Simulation summary

| Formula | Space group | Functional | Result |
|---|---|---|---|
| RbLiGeF6 | P312 | r²SCAN+D3(BJ) | volume of the unit cell 137.5 Å³; number of atoms in the cell 9; volume per atom 15.28 Å³ |
| Cl6 Cs2 Mn1 Rb1 | P-1, no. 2 | r²SCAN+rVV10 | volume of the unit cell 619.2 Å³; number of formula units Z 2 |
| NbB3 | R-3m | HSE06 | volume of the unit cell (hexagonal axes) 235.4 Å³; number of formula units Z 6 |
| Cu3 Na1 O2 | P-3m1, no. 164 | MACE-MPA-0 (machine-learned potential) | volume of the unit cell (6 atoms) 100.8 Å³; volume per atom 16.80 Å³ |